[DFT-r2SCAN] ScUO4 (space group I4/mcm, #140): unit cell volume (24 atoms) = 282.7 Å³
[r2SCAN+rVV10] Pb3Be2S5 (space group R3m, #160): unit cell volume (hexagonal axes, 30 atoms) = 660.2 Å³
[PET-OMAD-S (machine-learned potential)] CuAl2AsSe2 (space group I-4m2, #119): unit cell volume (Z = 2) = 261.2 Å³
[DFT-PBEsol] CdZn3Se4 (space group I-42m): unit cell volume (16 atoms) = 379.9 Å³
[EAM (force field)] NiAg7 (space group Fm-3m, #225): unit cell volume (Z = 4) = 527.2 Å³
[DFT-r2SCAN] TiTa4C5 (space group I4/mmm, #139): unit cell volume = 218.8 Å³, number of formula units Z = 2
[DFT-r2SCAN] Gd5Sc3O12 (space group P2_1/c, #14): unit cell volume (Z = 2) = 524.0 Å³, volume per atom = 13.10 Å³
[DFT-r2SCAN] ytterbium iron garnet (Yb3Fe5O12): unit cell volume (160 atoms) = 1842 Å³
[MACE-MPA-0 (machine-learned potential)] InSbTe2 (space group P4/mmm): unit cell volume = 127.9 Å³, number of atoms in the cell = 4
[DFT-PBEsol] Ba2IrNiZn6 (space group R-3m, #166): unit cell volume (hexagonal axes, 30 atoms) = 626.6 Å³
[DFT-r2SCAN] CuScO (space group P-1, #2): unit cell volume (36 atoms) = 469.8 Å³, volume per atom = 13.05 Å³
[PET-OMAD-S+D3(BJ) (machine-learned potential)] AlPS2Te2 (space group C2, #5): unit cell volume = 314.3 Å³, number of atoms in the cell = 12, volume per atom = 26.19 Å³
[MACE-MPA-0+D3(BJ) (machine-learned potential)] ScGa3O6 (space group Cm): unit cell volume (20 atoms) = 213.2 Å³
[PET-MAD-S 1.6+D3(BJ) (machine-learned potential)] c-BP: unit cell volume (8 atoms) = 92.44 Å³
[r2SCAN+rVV10] Sr2Bi2Te5 (space group P-3m1, #164): unit cell volume (Z = 1) = 323.6 Å³, volume per atom = 35.95 Å³
[DFT-r2SCAN] Rb2Ti2C9S4 (space group P-3m1, #164): unit cell volume = 633.4 Å³, number of atoms in the cell = 34
[DFT-r2SCAN] Li2ZnGe3 (space group Pna2_1, #33): unit cell volume (Z = 4) = 405.4 Å³, volume per atom = 16.89 Å³
[DFT-r2SCAN] La2SeS2 (space group P-3m1, #164): unit cell volume (5 atoms) = 141.1 Å³
[rSCAN] Cd2PbHgSTe3 (space group Pm, #6): unit cell volume = 284.4 Å³, number of formula units Z = 1
[MACE-MPA-0 (machine-learned potential)] CSi7 (space group R3m): unit cell volume (hexagonal axes) = 432.2 Å³, number of formula units Z = 3
[r2SCAN+rVV10] Sc6Se2S (space group P2_1/c, #14): unit cell volume (Z = 2) = 372.1 Å³
[DFT-r2SCAN] La2CuZrO6 (space group P2_1/c, #14): unit cell volume = 268.4 Å³, number of atoms in the cell = 20
[DFT-PBEsol] B3NAs2 (space group Imm2, #44): unit cell volume = 128.7 Å³, number of formula units Z = 2
[PET-OMat-S (machine-learned potential)] Ga2AlPN2 (space group P3m1): unit cell volume (Z = 1) = 85.85 Å³